Computed values

Hg2SSe (space group P3m1) by DFT-LDA → unit-cell volume 211.4 Å³, number of atoms in the cell 8
aragonite calcium carbonate by HSE06+D3 → cell volume 220.8 Å³, number of atoms in the cell 20
BaAu2Se2 (space group I4/mmm) by PET-OMAD-S (machine-learned potential) → unit-cell volume (Z = 2) 234.0 Å³
TlPbTeCl (space group #160) by DFT (PBEsol) → unit cell volume (hexagonal axes, 12 atoms) 394.9 Å³
EuCuSeF (space group #129) by r2SCAN meta-GGA → volume of the unit cell (Z = 2) 141.7 Å³
ZnSn$_{2}$Sb$_{2}$ (space group #74) by r2SCAN+rVV10 → volume of the conventional unit cell 637.0 Å³, number of formula units Z 4
K$_{4}$TlF$_{5}$ (space group #79) by r2SCAN meta-GGA → volume of the unit cell (Z = 2) 387.8 Å³
Li$_{4}$AuI$_{5}$ (space group #160) by r2SCAN+rVV10 → unit-cell volume (hexagonal axes, 30 atoms) 967.8 Å³
Ti$_{2}$Mo$_{2}$N$_{3}$ (space group #139) by SevenNet-l3i5 (machine-learned potential) → unit cell volume (Z = 2) 153.1 Å³
LiMg$_{2}$Tl (space group #225) by WC → unit cell volume (Z = 4) 329.9 Å³
Hf$_{2}$N$_{2}$O (space group #139) by DFT (PBE) → cell volume 172.6 Å³, number of atoms in the cell 10
CsRbAuInCl$_{6}$ (space group #216) by DFT-LDA → cell volume V 1063 Å³, number of formula units Z 4
BaCaSn$_{2}$O$_{6}$ (space group #38) by SevenNet-l3i5 (machine-learned potential) → unit cell volume 283.6 Å³, number of atoms in the cell 20
Cs$_{2}$CuO$_{2}$ (space group #74) by r2SCAN meta-GGA → cell volume 434.2 Å³, number of formula units Z 4
hexagonal WC (space group P-6m2) by r2SCAN-L → unit cell volume (2 atoms) 21.06 Å³
Ta$_{2}$Nb (space group #164) by SCAN → volume of the unit cell 53.01 Å³, number of atoms in the cell 3
rock-salt silver chloride (space group #225) by DFT (PBEsol) → volume of the conventional unit cell (8 atoms) 161.4 Å³
fluorite-type CoSi2 (space group Fm-3m) by AM05 → unit cell volume 149.1 Å³, number of atoms in the cell 12, volume per atom 12.42 Å³
strontium orthogermanate (Sr$_{2}$GeO$_{4}$) (space group #11) by rigid-ion Morse (force field) → volume of the conventional unit cell 235.0 Å³, number of formula units Z 2, volume per atom 16.79 Å³
BaTiSiO5 (space group P21/c) by HSE06 hybrid DFT → unit cell volume (32 atoms) 469.8 Å³, volume per atom 14.68 Å³
Na2NpVO6 (space group C2/m) by r2SCAN+U → conventional cell volume (20 atoms) 241.0 Å³
Mg24CdZn4Ni3O32 (space group I4/mmm) by r2SCAN+U → volume of the conventional unit cell 1213 Å³, number of atoms in the cell 128, volume per atom 9.480 Å³
PbGe2F6 (space group C2/m) by r2SCAN+rVV10 → cell volume (18 atoms) 295.4 Å³
Sr$_{2}$ScGeS$_{5}$ (space group #36) by r2SCAN meta-GGA → unit cell volume 843.5 Å³, number of formula units Z 4
TiRu$_{7}$ (space group #187) by HSE06 hybrid DFT → volume of the unit cell 108.0 Å³, number of atoms in the cell 8
RuPdGe$_{2}$Si$_{2}$ (space group #166) by DFT (PBEsol) → cell volume (hexagonal axes, 18 atoms) 292.7 Å³, volume per atom 16.26 Å³
ZnCN2 (space group R-3m) by PET-MAD-S 1.6 (machine-learned potential) → conventional cell volume (hexagonal axes, Z = 3) 126.6 Å³
Rb2LiTe3 (space group Cmcm) by DFT (PBEsol) → unit cell volume (Z = 4) 985.5 Å³
Rb4AuCl3 (space group Cmmm) by DFT (PBEsol) → unit cell volume (16 atoms) 581.9 Å³, volume per atom 36.37 Å³
phosphorus trioxide (P$_{2}$O$_{3}$) (space group #164) by PBE+D3(BJ)-ATM → unit cell volume 82.96 Å³, number of atoms in the cell 5, volume per atom 16.59 Å³
CdZn7S5Se3 (space group P3m1) by r2SCAN+rVV10 → volume of the conventional unit cell 337.9 Å³, number of formula units Z 1
Sc2Ge2Se5 (space group P-3m1) by rVV10 → unit cell volume (9 atoms) 219.4 Å³